{"formula": "SnGeSeTe", "sg": "R3m", "xc": "rVV10", "unit-cell volume (hexagonal axes) [Å³]": 351.3, "number of formula units Z": 3, "volume per atom [Å³]": 29.27}
{"formula": "Na4CaMoO6", "sg": "Fddd", "xc": "r2SCAN", "unit-cell volume (96 atoms) [Å³]": 1151}
{"formula": "CaSe2", "sg": "Pnnm", "xc": "SCAN+rVV10", "unit-cell volume (6 atoms) [Å³]": 172.2}
{"formula": "MgAg9In2", "sg": "P4/mmm", "xc": "r2SCAN", "unit-cell volume [Å³]": 216.7, "number of formula units Z": 1}
{"formula": "cubic CaSiO3 perovskite", "sg": "Pm-3m", "xc": "revPBE", "unit-cell volume [Å³]": 48.14, "number of atoms in the cell": 5}
{"formula": "La2PtAu", "sg": "Pmc21", "xc": "r2SCAN", "unit-cell volume (Z = 2) [Å³]": 210.8}
{"formula": "InGa3As4", "sg": "Cm", "xc": "PET-MAD-S 1.6 (machine-learned potential)", "unit-cell volume [Å³]": 387.9, "number of formula units Z": 2}
{"formula": "Pb7Sb2F20", "sg": "Imm2", "xc": "r²SCAN+rVV10", "unit-cell volume (Z = 2) [Å³]": 937.3}
{"formula": "YbFe4Ge2", "sg": "P42/mnm", "xc": "r2SCAN", "unit-cell volume [Å³]": 212.1, "number of formula units Z": 2, "volume per atom [Å³]": 15.15}
{"formula": "MnGaSi", "sg": "I4/mmm", "xc": "HSE06", "unit-cell volume [Å³]": 157.5, "number of formula units Z": 4}
{"formula": "Ac3BiO", "sg": "Pm-3m", "xc": "r²SCAN+rVV10", "unit-cell volume (5 atoms) [Å³]": 146.8}
{"formula": "Ge2MoO7", "sg": "Cm", "xc": "r2SCAN", "unit-cell volume [Å³]": 661.2, "number of atoms in the cell": 40}
{"formula": "face-centered cubic Pd", "xc": "PBEsol", "unit-cell volume [Å³]": 58.19, "number of atoms in the cell": 4}
{"formula": "Cd2B", "sg": "P-3m1", "xc": "PBEsol", "unit-cell volume [Å³]": 94.57, "number of formula units Z": 2, "volume per atom [Å³]": 15.76}
{"formula": "PbZnS2", "sg": "P4/mmm", "xc": "MACE-MPA-0 (machine-learned potential)", "unit-cell volume (Z = 1) [Å³]": 89.06}
{"formula": "AuScSe2", "sg": "P3m1", "xc": "PET-MAD-S 1.6 (machine-learned potential)", "unit-cell volume [Å³]": 104.4, "number of formula units Z": 1, "volume per atom [Å³]": 26.10}